Computed values

Sr2MnZrSe5 (Cmc2_1, No. 36) by r2SCAN+rVV10 => electric field gradient V_zz at Mn 5.00 ×10²¹ V/m², EFG asymmetry parameter η at the Mn site 0.62, magnitude of e²qQ/h at the Mn site 39.9 MHz, highest Mn NQR frequency 11.2 MHz, electric field gradient V_zz at Zr -6.54 ×10²¹ V/m², EFG asymmetry parameter η at the Zr site 0.22
C15H15NO8 (P-1, No. 2), point defect V_H, 2i site, fractional coordinates 0.33, 0.85, 0.48, in equilibrium with the competing phases the host would decompose into by r2SCAN+rVV10 with HSE06 band edges => defect formation energy E^f for a mid-gap Fermi level 2.12 eV
Ge2TeO6 (P-31m) by DFT (r2SCAN) => calculated electronic band gap 2.43 eV
Ga2SeTe2 (Cc, No. 9), ε_biax = -1% in the (010) plane by DFT (PBEsol) (remark: doubtful) => relative permittivity ε_r (electronic contribution, averaged over directions) 10.10, orientationally averaged refractive index in the long-wavelength limit 3.178
NiPtAl2 (Fm-3m, No. 225) by PET-OMat-S (machine-learned potential) => V/N 13.5 Å³ per atom
Ti3Fe on amorphous ZrO2 by r2SCAN with HSE06 band edges (remark: a learned potential made the glass; doubtful) => E_F − E_v at the interface 4.182 eV
Cu2InGaS4 (I-4, No. 82) by DFT (r2SCAN) (remark: signs depend on the cell's orientation) => SHG coefficient d31 -21.8 pm/V, SHG coefficient d14 -9.00 pm/V
Na4Ti5O12 (C2/m, No. 12), n-type carriers by r2SCAN + SOC (remark: The electrons are so heavy that they may hop rather than move in bands, which the calculation assumes) => Seebeck coefficient (1e+18 cm⁻³ doping, 300 K) -728 μV/K, Seebeck coefficient (1e+19 cm⁻³ doping, 300 K) -530 μV/K, Seebeck coefficient (1e+20 cm⁻³ doping, 300 K) -335 μV/K, Seebeck coefficient (1e+21 cm⁻³ doping, 300 K) -152 μV/K